{"compound": "Mg₅CdS₆", "space_group": "C2/m", "system": "at 300 kelvin", "method": "DFT (r2SCAN)", "lattice thermal conductivity within one 100 nm grain (a) [W/(m K)]": 3.1, "lattice thermal conductivity within one 100 nm grain (b) [W/(m K)]": 3.0, "lattice thermal conductivity within one 100 nm grain (c) [W/(m K)]": 3.2}
{"compound": "K₃ThCl₇", "space_group": "Cm", "method": "r2SCAN+rVV10", "energy above hull [meV/atom]": 32, "cohesive energy [eV/atom]": 4.10, "density [g/cm³]": 2.81, "formation energy with spin-orbit coupling [eV/atom]": -2.439}
{"compound": "Cs2Pd3ScF12", "space_group": "R-3m", "method": "DFT (r2SCAN)", "quadrupole coupling size (Sc) [MHz]": 5.89, "highest NQR line (Sc) [MHz]": 1.26}
{"compound": "Hg(PF6)I", "space_group": "P1", "method": "r2SCAN+rVV10", "energy above hull [meV/atom]": 0.0, "cohesive energy [eV/atom]": 3.49, "density [g/cm³]": 5.15, "formation energy with spin-orbit coupling [eV/atom]": -2.253}
{"compound": "2H-InSe", "space_group": "P6₃/mmc", "method": "strained cells' stresses (r2SCAN+rVV10)", "longitudinal modulus, as AMSET was given it [GPa]": 48}
{"compound": "Ca₂PtGa₁₂", "space_group": "P4/mmm", "method": "DFT (r2SCAN)", "reflectance (450 nm) [%]": 61, "reflectance (550 nm) [%]": 60, "reflectance (633 nm) [%]": 58, "reflectance (650 nm) [%]": 57}
{"compound": "Tb5DyN6", "space_group": "C2/m", "method": "DFT (r2SCAN)", "nearest neighbours (Dy–N) [Å]": 2.45, "nearest neighbours (Tb–N) [Å]": 2.46}
{"compound": "alpha-PbO", "space_group": "P4/nmm", "system": "O vacancy", "method": "r2SCAN+rVV10 with HSE06 band edges", "remark": "further charges may be stable", "zero phonon line (hole capture at charge 0) [eV]": 1.31, "relaxation energy (hole capture at charge 0) [eV]": 0.52, "mean phonon energy (hole capture at charge 0) [meV]": 31, "lower bound on the Huang Rhys factor (hole capture at charge 0)": 16.4, "classical barrier to nonradiative capture (hole capture at charge 0) [eV]": 0.31, "emission peak if radiative (hole capture at charge 0) [eV]": 0.80}
{"compound": "Ag₃ZnGa₂", "space_group": "Pmmn", "method": "DFT (r2SCAN)", "width of hyperbolic range [eV]": 0.00, "mean interband ε2 from 800 to 2500 nm": 52}
{"compound": "Bi₂ZnO₄", "space_group": "C2/m", "system": "CB electrons", "method": "r2SCAN + SOC", "highest power factor over relaxation time (300 K) [×10¹⁰ W/(m K² s)]": 5.0, "highest power factor over relaxation time (600 K) [×10¹⁰ W/(m K² s)]": 14, "highest power factor over relaxation time (900 K) [×10¹⁰ W/(m K² s)]": 27}
{"compound": "Mo₃Co", "space_group": "Pm-3n", "method": "HSE12s", "net moment [μB/atom]": 0.75}
{"compound": "Bi₂Cu(SeO₃)₄", "space_group": "P2₁/c", "method": "r2SCAN+U", "calculated band gap [eV]": 2.29}
{"compound": "Zn₃B₇O₁₃F", "space_group": "R3c", "system": "at 600 kelvin", "method": "DFT (r2SCAN)", "lattice thermal conductivity within one 100 nm grain (a) [W/(m K)]": 2.8, "lattice thermal conductivity within one 100 nm grain (b) [W/(m K)]": 2.8, "lattice thermal conductivity within one 100 nm grain (c) [W/(m K)]": 2.9}
{"compound": "CuInSn", "space_group": "F-43m", "method": "DFT (r2SCAN)", "root mean square Fermi speed [×10⁶ m/s]": 1.18, "coupling weighted logarithmic mean phonon energy [meV]": 11, "coupling weighted root mean square phonon energy [meV]": 13, "lambda times mean square phonon energy [meV²]": 67, "phonon energy below which half of lambda lies [meV]": 12, "highest phonon energy [meV]": 21}
{"compound": "Na₄Mg₃H₁₀", "space_group": "I4/mmm", "method": "DFT (r2SCAN)", "electrons per atom (filled shells, H 1s)": 1.7, "band centre from the valence band top (filled shells, H 1s) [eV]": -2.07}
{"compound": "NiAl(110) coating on TaSi₂(0001)", "method": "r2SCAN+rVV10", "work of separation [J/m²]": 3.74, "work of adhesion (at most twice the metal's surface energy) [J/m²]": 3.74, "contact angle [degrees]": 29, "spacing [Å]": 2.04}
{"compound": "GdCo₂Ge₂", "space_group": "I4/mmm", "method": "WC", "net moment [μB/atom]": 0.00}
{"compound": "EuGe₂VO₇", "space_group": "C2", "method": "r2SCAN+U", "volume [Å³/atom]": 12.6}
{"compound": "MgAg₃Ga", "space_group": "P2₁/c", "method": "DFT (r2SCAN)", "nearest neighbours (Ag–Ga) [Å]": 2.77, "nearest neighbours (Mg–Ag) [Å]": 2.82}
{"compound": "Ti_Ni at the B-type NiSi₂(111)/Si(111) interface", "system": "at a coverage of 1.95 × 10¹⁴ atoms cm⁻²", "method": "DFT (r2SCAN)", "remark": "another sort of site lies lower; an idealized interface; this method failed its lab check", "electron barrier [eV]": 0.12, "hole barrier [eV]": 0.66}
{"compound": "Mn₂PdTe₆", "space_group": "P-31m", "method": "hybrid DFT (HSE06)", "calculated band gap [eV]": 0.00}
{"compound": "MnSnVF₆", "space_group": "P-31c", "method": "r2SCAN+U", "field gradient Vzz (Mn) [×10²¹ V/m²]": 1.59, "field gradient's asymmetry (Mn)": 0.00, "quadrupole coupling size (Mn) [MHz]": 12.7, "highest NQR line (Mn) [MHz]": 3.80, "field gradient Vzz (Sn) [×10²¹ V/m²]": -1.11, "field gradient's asymmetry (Sn)": 0.00}
{"compound": "TlAgZrCl₆", "space_group": "P-31c", "method": "r2SCAN+rVV10", "hole mass (in the ab plane) [m_e]": 2.0, "hole mass (along c) [m_e]": 2.5}
{"compound": "ordered MgGe₀.₅Si₀.₅As₂", "space_group": "I-4", "method": "DFT (r2SCAN)", "energy of formation [eV/atom]": -0.39}
{"compound": "Ca₂Pt₃Al₄Ge", "space_group": "P-4m2", "method": "DFT (r2SCAN)", "resistivity times mean free path along worst axis [×10⁻¹⁶ Ω m²]": 36.5}
{"compound": "MgZr₆Zn₅", "space_group": "Immm", "method": "DFT (r2SCAN)", "permittivity at 633 nm (ε1)": 5.4, "permittivity at 633 nm (ε2)": 29}
{"compound": "(001)-oriented CaMgGe surface", "space_group": "Pnma", "system": "outermost layer Ca, subsurface Ge, from the bulk band edges", "method": "DFT (r2SCAN)", "surface electron affinity [eV]": 2.21}
{"compound": "Zr₂Pt₂InSb", "space_group": "I-42d", "method": "DFT (r2SCAN)", "quadrupole coupling size (In) [MHz]": 11.2, "highest NQR line (In) [MHz]": 1.86, "field gradient Vzz (Sb) [×10²¹ V/m²]": 1.86, "field gradient's asymmetry (Sb)": 0.00, "quadrupole coupling size (Sb) [MHz]": 24.4, "highest NQR line (Sb) [MHz]": 7.33}
{"compound": "In₃BN₂P₂", "space_group": "P-4m2", "system": "ε_biax = +1.5% in the (001) plane, all other strains zero", "method": "hybrid DFT (HSE06)", "lowest optical phonon at the zone centre (negative if imaginary) [cm⁻¹]": 78.39}
{"compound": "Co(0001) on Sc2O3(110) (bixbyite structure)", "method": "r2SCAN+rVV10", "remark": "this method failed a lab check: a work of adhesion's change between two substrates", "work of separation [J/m²]": 1.30, "work of adhesion (at most twice the metal's surface energy) [J/m²]": 1.30, "contact angle [degrees]": 119}
{"compound": "(0001)-oriented CaMn₂P₂ surface", "space_group": "P-3m1", "system": "outermost layer half a layer of Ca, subsurface P, from the bulk band edges", "method": "DFT (r2SCAN)", "remark": "The ionisation energy lies outside the usual range, so it may be wrong", "surface electron affinity [eV]": 0.77}
{"compound": "ordered Zr₀.₇₅Ti₀.₂₅N", "space_group": "Pm-3m", "method": "DFT (r2SCAN)", "reflectance (450 nm) [%]": 47, "reflectance (550 nm) [%]": 90, "reflectance (633 nm) [%]": 92, "reflectance (650 nm) [%]": 92}